DFT results

r2SCAN meta-GGA run on TaTe4 (P4/mcc) finished: conventional cell volume (10 atoms) = 303.1 Å³
SevenNet-0 (machine-learned potential) run on Ti2Ag5 (I4/mmm) finished: conventional cell volume (14 atoms) = 249.8 Å³
DFT (PBEsol) run on NiAl2 (Fm-3m) finished: volume of the unit cell = 178.6 Å³, number of atoms in the cell = 12, volume per atom = 14.88 Å³
DFT-LDA run on Mg2CdHg2S2Te3 (Cm) finished: unit cell volume (20 atoms) = 571.2 Å³